Within r²SCAN, CdPd₂Sc in No. 225 is found to have a ρ_calc of 8.92 g/cm^3, an E_coh per atom of 4.07 eV atom⁻¹ and a N(E_F) of 0.56 per eV per atom. Within r²SCAN+U, K3CrBr5F in Pm is found to have a ρ_calc of 3.30 g/cm^3 and an energy above the lowest-energy combination of other phases of 44 meV per atom. Within r²SCAN+U, Ti₅Fe₃O₁₂ in No. 1 is found to have a ρ_calc of 4.67 g/cm^3 and an energy above the lowest-energy combination of other phases of 54 meV per atom. indium titanate in No. 62 was studied in r²SCAN, where its ρ_calc equals 6.23 g/cm^3, its energy above the lowest-energy combination of other phases equals 0 meV per atom and its E_coh per atom equals 5.36 eV atom⁻¹. In the lab, In2TiO5 (Pnma) shows a density of 6280 kg/m³, or 6.28 g/cm³. Ag2Cu3AuI6 in P-4m2 was studied in optB86b-vdW, where its ρ_calc equals 6.66 g/cm^3. Within r²SCAN, TcCo3 in P63/mmc is found to have a ρ_calc of 10.04 g/cm^3, an energy above the lowest-energy combination of other phases of 144 meV per atom, an E_coh per atom of 4.97 eV atom⁻¹ and a N(E_F) of 0.88 per eV per atom. Al₂AsP in No. 156 was studied in PBEsol, where its ρ_calc equals 3.065 g/cm^3, its mean nearest-neighbour distance equals 2.395 Å, its lattice parameter a equals 3.934 Å, its lattice parameter c equals 6.464 Å and its average nearest-neighbor distance at the 4-coordinate As site equals 2.440 Å. Ti2FeAu2 in I4/mmm was studied in r²SCAN, where its ρ_calc equals 11.53 g/cm^3, its energy above the lowest-energy combination of other phases equals 46 meV per atom, its E_coh per atom equals 4.53 eV atom⁻¹ and its N(E_F) equals 0.60 per eV per atom.